Fe1 Ni5 Pt2 [I4/mmm] / r²SCAN / occupation n_3d per Fe atom 6.6 / band center ε_3d − E_F of occupied Fe states -3.61 eV / occupation n_3d per Ni atom 8.8 / band center ε_3d − E_F of occupied Ni states -2.20 eV / occupation n_5d per Pt atom 9.0 / band center ε_5d − E_F of occupied Pt states -3.70 eV
ordered HgSe0.25Te0.75 [Pm] / r²SCAN / volume per atom 34 Å3/atom
Br6 K1 Li1 Np1 [P-31c] / r²SCAN+U / magnetic moment 0.3 μB/atom
PmSCl [P21/c] / r²SCAN+rVV10 / formation energy from the elements -2.6 eV/atom
Li1 O4 Rb1 Te1 [I-4] / r²SCAN / volume per atom 18 Å3/atom
Mn1 Ni2 [Cmcm] / r²SCAN / reflectivity (450 nm) 53 % / reflectivity (550 nm) 56 % / reflectivity (633 nm) 58 % / reflectivity (650 nm) 58 %
CuInS2 (110) (I-42d)/Ga2AsP (100) (P-4m2) [zincblende (110)] interface / r²SCAN+rVV10 with HSE06 band edges (remark: not checked against measurements) / valence band offset E_v(CuInS2) − E_v(Ga2AsP) -0.38 eV / conduction band offset E_c(CuInS2) − E_c(Ga2AsP) -0.96 eV
Y2RuZn2 [Immm] / r²SCAN / plasma frequency 3.12 eV / root mean square (RMS) electron velocity on the Fermi surface 3.54 ×10⁵ m/s / λ × ρ_0 19.3 ×10⁻¹⁶ Ω m² / lowest plasma frequency ω_p 3.04 eV / ω_p,max 3.17 eV / ρ_0λ along the best axis 18.0 ×10⁻¹⁶ Ω m²
Ti3O3N2 [Cm] / r²SCAN / average volume of titanium atoms by Bader partitioning 7.2 Å³ / average volume of oxygen atoms by Bader partitioning 13.8 Å³ / average volume of nitrogen atoms by Bader partitioning 14.0 Å³
As1 Ga4 In1 P4 [Imm2], Ge(Ga) center (site 3 of 4), 1/12 substitution / r²SCAN / substitution energy 1.9 eV
H10 O18 S2 Zn7 [P-1] / r²SCAN / stiffness coefficient c11 115 GPa / stiffness coefficient c12 40.7 GPa / stiffness coefficient c13 44.9 GPa / stiffness coefficient c22 99.7 GPa / stiffness coefficient c23 59.5 GPa / stiffness coefficient c33 108 GPa
La1 O4 Sr1 [C2/m], C2/m site ordering, fraction of unlike pairs = 54% / SevenNet-l3i5 (machine-learned potential) / volume per atom 17 Å3/atom
BaSn2S3 [I4/mmm] / PBEsol / softest optical mode frequency at q = 0 (negative if unstable) -88.19 cm-1
AlAs (110) (F-43m)/AgAlTe2 (101) (I-42d) interface / r²SCAN+rVV10 with HSE06 band edges / valence band offset E_v(AlAs) − E_v(AgAlTe2) -0.0356 eV / conduction band offset E_c(AlAs) − E_c(AgAlTe2) -0.0178 eV
In1 K3 Sb2 [Ibam] / r²SCAN+rVV10 / electron effective mass along a 0.55 m_0 / c-axis electron effective mass 0.64 m_0 / b-axis electron effective mass 0.77 m_0
Ce1 Rb1 Se3 Sn1 [P21/m] / r²SCAN+rVV10 / energy offset ΔE to the next same-spin valence band 0.00 eV / ΔE to VB top of opposite spin 0.82 eV
Au5 Cu2 La4 [P2/m] / r²SCAN / unscreened Drude plasma energy 3.53 eV / unscreened plasma energy (minimum over polarisation directions) 3.20 eV / energy of the lowest plasmon mode 11.46 eV / −ε_1/ε_2 at 633 nm 0.61 / solar absorptivity of the opaque material 38 % / visible transmittance T_vis at a film thickness of 10 nm 41 %
Al5 Nb1 Ti2 [I4/mmm] / r²SCAN / c33 214.8 GPa / c44 115.1 GPa / Poisson's ratio (Hill) 0.230 / longitudinal acoustic velocity (polycrystalline average) 7.529 km/s / aggregate shear-wave velocity V_S 4.459 km/s / Θ_D (elastic) 585.4 K
Br1 Cl2 Cs1 Sn1 [Cm] / PET-MAD-S 1.6 (machine-learned potential) / formation energy from the elements -1.6 eV/atom
Ca2RuGa3 [P63/mmc] / r²SCAN / Ca 3d PDOS at E_F (states/eV/Ca atom) 0.34 / Ru 4d PDOS at E_F (states/eV/Ru atom) 0.97 / Ga 4s PDOS at E_F (states/eV/Ga atom) 0.029 / Ga 4p PDOS at E_F (states/eV/Ga atom) 0.44
Ca1 O6 V2 Y1 [P21] / r²SCAN+U / energy offset ΔE to the next same-spin valence band 0.06 eV
cobalt distannide [I4/mcm] / r²SCAN / magnetic moment 0.0 μB/atom
Ba7 N1 P3 [Cmcm] / HSE06 / calculated energy gap 0.0 eV
Ag1 Au1 Zn2 [Fm-3m] / r²SCAN / dimensionless electron–phonon coupling (EPC) strength λ 0.45 / partial λ of the lowest three phonon branches relative to λ_tot 52 % / superconducting transition temperature 0.32 K / T_c^aniso 0.36 K / superconducting transition temperature from the McMillan formula 0.39 K / superconducting transition temperature from the Allen–Dynes formula 0.40 K
Ir4 Ni1 [R-3m] / PBEsol / c33 658.7 GPa / c44 179.1 GPa / Poisson's ratio (Hill) 0.256 / longitudinal acoustic velocity (polycrystalline average) 5.535 km/s / aggregate shear-wave velocity V_S 3.169 km/s / Θ_D (elastic) 440.9 K
As2 Ca1 La1 Pd5 [P4/mmm] / r²SCAN / ε′(633 nm) -2.2 / imaginary part of the dielectric function at 633 nm 16
half-Heusler ZrCoSb [F-43m] / rev-vdW-DF2 / calculated energy gap 1.1 eV
Mo2 O8 Sc1 Tl1(0001) [P-3m1] / r²SCAN+rVV10 (remark: may be polar) / surface energy per unit area 0.7 J/m2
TiW7 [Im-3m] / r²SCAN / phonon cutoff energy 40 meV
H2 N6 Ti1 Zr6 [R-3m] / r²SCAN / electron–phonon coupling constant times mean square phonon energy in r2SCAN 662 meV² / logarithmic moment ω_log of the Eliashberg spectral function at the r2SCAN level 31.7 meV
Ag3 F7 Fe1 [Cm] / r²SCAN+SOC / spin-only saturation magnetization μ₀M_s 0.31 T
As1 B5 P2 Sb2 [P1], P1 site ordering, fraction of unlike pairs = 44% / MACE-MPA-0 (machine-learned potential) / relative energy vs. C2 ordering 3.471 meV/atom